Computed values

## amorphous Nb2O5, interstitial Ag, mean over sites
HSE results
remark: this method failed its lab check; a learned potential made the glass
charge-state transition level (+2/+3) referenced to the VBM: 1.83 eV
charge-state transition level (+2/+3) under the CBM: 2.48 eV
charge-state transition level (+1/+2) referenced to the VBM: 1.11 eV
charge-state transition level (+1/+2) under the CBM: 3.21 eV
charge-state transition level (+1/+3) referenced to the VBM: 1.47 eV
charge-state transition level (+1/+3) under the CBM: 2.84 eV

## monoclinic HfO2 in P21/c, Sn on Hf's site next to Sn on Hf's site
PBE0 results
charge-state transition level (0/+1) referenced to the VBM: 0.58 eV
charge-state transition level (−2/0) referenced to the VBM: 4.85 eV

## ScAl7N8 in Cm, interstitial Al
HSE results
charge-state transition level (0/+1) referenced to the VBM: 4.35 eV
charge-state transition level (0/+1) under the CBM: 1.03 eV

## SrMgP3O2N5 in P21/c, N vacancy, site 4e at 0.32 0.02 0.7
DD-RSH-CAM results
remark: further charges may be stable
charge-state transition level (0/+1) referenced to the VBM: 3.93 eV
charge-state transition level (0/+1) under the CBM: 3.01 eV
charge-state transition level (−1/0) referenced to the VBM: 3.97 eV
charge-state transition level (−1/0) under the CBM: 2.97 eV
charge-state transition level (−2/−1) referenced to the VBM: 6.72 eV
charge-state transition level (−2/−1) under the CBM: 0.22 eV

## Ba2Si in Pnma, Ba vacancy, site 4c at 0.02 0.25 0.17
r2SCAN with HSE06 band edges results
remark: further charges may be stable
charge-state transition level (0/+2) referenced to the VBM: 0.00 eV
charge-state transition level (0/+2) under the CBM: 0.30 eV
charge-state transition level (−1/0) referenced to the VBM: 0.01 eV
charge-state transition level (−1/0) under the CBM: 0.30 eV
charge-state transition level (−2/−1) referenced to the VBM: 0.02 eV
charge-state transition level (−2/−1) under the CBM: 0.28 eV

## ordered Ga0.5Al0.5Sb in I-42d, Mg-for-Al substitution (Mg_Al)
r2SCAN+rVV10 with HSE06 band edges results
charge-state transition level (−1/0) referenced to the VBM: 0.02 eV
charge-state transition level (−1/0) under the CBM: 1.39 eV

## F2NaO2V in P21, N-for-O substitution (N_O), site 2a: 0.41 0.51 0.86
r2SCAN with HSE06 band edges results
remark: further charges may be stable
charge-state transition level (+2/+3) referenced to the VBM: 1.78 eV
charge-state transition level (+2/+3) under the CBM: 2.08 eV
charge-state transition level (+1/+2) referenced to the VBM: 2.37 eV
charge-state transition level (+1/+2) under the CBM: 1.49 eV

## Ag4CdS7Si2 in Cc, Ag vacancy (V_Ag), site 4a: 0.22 0.3 0.08
DD-RSH-CAM results
charge-state transition level (−1/+1) referenced to the VBM: 0.64 eV
charge-state transition level (−1/+1) under the CBM: 2.27 eV

## AlInMgTe4 in I-4, Cr-for-Mg substitution (Cr_Mg)
r2SCAN+rVV10 with HSE06 band edges results
charge-state transition level (0/+1) referenced to the VBM: 0.50 eV
charge-state transition level (0/+1) under the CBM: 1.68 eV
charge-state transition level (−1/0) referenced to the VBM: 1.42 eV
charge-state transition level (−1/0) under the CBM: 0.76 eV

## Cl6PtRb2 in Fm-3m, Sr-for-Rb substitution (Sr_Rb)
r2SCAN+rVV10 with HSE06 band edges results
remark: further charges may be stable
charge-state transition level (0/+1) referenced to the VBM: 2.10 eV
charge-state transition level (0/+1) under the CBM: 1.05 eV

## LiSTl in P4/nmm, Tl antisite on the Li site (Tl_Li)
HSE results
charge-state transition level (0/+2) referenced to the VBM: 1.17 eV
charge-state transition level (0/+2) under the CBM: 0.34 eV

## ordered CuAlSe1.5S0.5 in C2, Al vacancy (V_Al)
HSE results
charge-state transition level (−2/−1) referenced to the VBM: 0.96 eV
charge-state transition level (−2/−1) under the CBM: 1.50 eV
charge-state transition level (−3/−2) referenced to the VBM: 1.40 eV
charge-state transition level (−3/−2) under the CBM: 1.06 eV

## B1 BaTe, Ba vacancy (V_Ba)
r2SCAN+rVV10 with HSE06 band edges results
charge-state transition level (−2/−1) referenced to the VBM: 0.77 eV
charge-state transition level (−2/−1) under the CBM: 1.54 eV

## Ba2BiMgSb in Cmc21, C-for-Bi substitution (C_Bi)
r2SCAN+rVV10 with HSE06 band edges results
charge-state transition level (−1/0) referenced to the VBM: 0.65 eV
charge-state transition level (−1/0) under the CBM: 0.55 eV

## C in Fd-3m, Cr at an interstitial site (Cr_i)
HSE results
charge-state transition level (+1/+2) referenced to the VBM: 0.37 eV
charge-state transition level (+1/+2) under the CBM: 4.94 eV
charge-state transition level (0/+1) referenced to the VBM: 1.33 eV
charge-state transition level (0/+1) under the CBM: 3.98 eV
charge-state transition level (−1/0) referenced to the VBM: 3.81 eV
charge-state transition level (−1/0) under the CBM: 1.50 eV

## Cs2H12N6Sn in P-3, Eu-for-Sn substitution (Eu_Sn)
r2SCAN+rVV10 with HSE06 band edges results
remark: further charges may be stable
charge-state transition level (−1/0) referenced to the VBM: 1.61 eV
charge-state transition level (−1/0) under the CBM: 2.63 eV
charge-state transition level (−2/−1) referenced to the VBM: 4.18 eV
charge-state transition level (−2/−1) under the CBM: 0.06 eV